| compound | symmetry | system | method | remark | result |
|---|---|---|---|---|---|
| BaAl2Ti2O8 | P-3 | - | DFT-r2SCAN | - | highest polar longitudinal frequency 1100 cm-1 |
| Pm-3m TiRu(110) on P-62m SrAs(10-10) | - | - | r2SCAN+rVV10 with HSE06 band edges | this method failed a lab check: a barrier's change between two metals on one substrate | electron barrier -0.0622 eV; hole barrier 0.634 eV |
| RbZn₄As₂P | P4/mmm | - | DFT-r2SCAN | - | electron mass (in the ab plane) 0.16 m_e |
| calcium hexafluoroplumbate(IV) | Fm3̄m | external pressure of 8 GPa | DFT-PBEsol | - | lowest optical phonon at the zone centre (negative if imaginary) -108.0 cm⁻¹; mean electronic relative permittivity 2.119; long-wavelength refractive index (mean over directions) 1.456; birefringence (extraordinary less ordinary index) 0.000 |
| a-La₂Hf₂O₇ | - | Hf-site Ce | DFT-HSE06 | this method missed its lab check; a learned potential made the glass | standard deviation over sites of the vertical level above valence band (charge +1 to 0) 0.19 eV; standard deviation over sites of the vertical level above valence band (charge 0 to -1) 0.45 eV; standard deviation over sites of the vertical level above valence band (charge -1 to 0) 0.41 eV |
| La₄O₄Se₃ | Amm2 | - | DFT-r2SCAN | signs depend on the cell's orientation | electrons' part of the Pockels coefficient (r51) 3.45 pm/V; electrons' part of the Pockels coefficient (r13) 1.56 pm/V; electrons' part of the Pockels coefficient (r33) 0.37 pm/V; electrons' part of the Pockels coefficient (r23) -0.07 pm/V; electrons' part of the Pockels coefficient (r42) -0.07 pm/V |
| amorphous Hf57Al28Si15 oxide | - | - | r2SCAN+rVV10 | a learned potential made the glass | density 6.720 g/cm³; Young's modulus 126.402 GPa; mean coordination of the cations 5.417; mean bond length 1.985 Å; formation energy -3.445 eV/atom |
| (111) MnIr₃ surface | Pm3̄m | d_slab = 8.7 Å | r2SCAN+rVV10 | doubtful: it includes the strain energy of another functional's geometry | surface energy 2.7 J/m2 |
| I41md TaAs(001) on P4/mmm CoPt(001) | - | - | r2SCAN+rVV10 | - | shortest distance across 2.53 Å; contact potential -0.695 eV |
| Ta2Se | P4/nmm | As substituting for Ta (14-fold site), 1 in 16 | HSE12s+SOC | - | density of states within about 0.4 eV of the Fermi level 0.432 states/eV per atom |
| rhombohedral lanthanum aluminum oxide | - | neutral O vacancy, charge state 0 | CCSD(T) embedded in RPA+ | this method missed its lab check | formation energy (against half a free O2 molecule) 6.96 eV |
| CoSnF₆ | R3̄ | evaluated at temperature T = 600 K | r2SCAN+U | - | lattice thermal conductivity (a) 2.4 W/(m K); lattice thermal conductivity (b) 2.4 W/(m K); lattice thermal conductivity (c) 3.2 W/(m K) |
| V5Pd | Cmmm | -0.75% uniaxial strain along [001] | MEAM (force field) | doubtful: it relaxed to a cell whose proportions differ from the given one's by over 8% | lowest optical phonon at the zone centre (negative if imaginary) 141.0 cm⁻¹ |
| SrMgLa₂ | Pmm2 | - | HSEsol | - | volume 36 Å³/atom |
| wurtzite CoO | P63mc | - | r2SCAN+U | - | rms displacement at 298 K (Co, c) 0.092 Å; rms displacement at 298 K (Co, perpendicular to c) 0.090 Å; rms displacement at 298 K (O, c) 0.093 Å; rms displacement at 298 K (O, perpendicular to c) 0.090 Å |
| titanium(II) oxide | P6̄2m | - | DFT-PBEsol | - | density of states within about 0.4 eV of the Fermi level 0.265 states/eV per atom |
| ScNbPt₂Sn₂ | Pmn2₁ | - | HSE06 + SOC | - | undoped Seebeck coefficient (900 K) -5 μV/K |
| CrMo₃C₂N₂ | P3m1 | - | DFT-HSE06 | - | lowest optical phonon at the zone centre (negative if imaginary) 145.7 cm⁻¹ |
| ordered LiHf₀.₅Ti₀.₅RhSn | P4̄m2 | - | DFT-r2SCAN | - | energy above hull 0.0 meV/atom; cohesive energy 4.69 eV/atom; density 8.92 g/cm³; formation energy with spin-orbit coupling -0.742 eV/atom |
| Sc₈Ir₂Cu₃AuIn₂ | Pm | - | HISS+SOC | doubtful: it includes the strain energy of another functional's geometry | energy of mixing from Sc4IrCu2In and Sc4IrAu2In in the R-3m structure -0.798 meV/atom |
| Li₄Ca₃Si₂N₆ | P1̄ | - | DFT-r2SCAN | - | magnetic moment 0.0 μB/atom |
| ZnMnAl4Se8 | C2 | - | DFT-r2SCAN | - | nearest neighbours (Al–Se) 2.39 Å; nearest neighbours (Zn–Se) 2.48 Å; nearest neighbours (Mn–Se) 2.53 Å |
| (101) Sr₂SiO₃Cl₂ surface | I4/m | top layer Sr, then OCl | DFT-r2SCAN | - | outer atoms move out from slab middle (Sr) -0.34 Å |
| BiAlS | C2/m | - | r2SCAN+rVV10 | - | exfoliation energy 17.0 meV/Å²; exfoliation energy 81 meV/atom; exfoliation energy from a better stacking 17.5 meV/Å²; layer states at Fermi level 0.07 per eV per atom; layer work function 4.64 eV |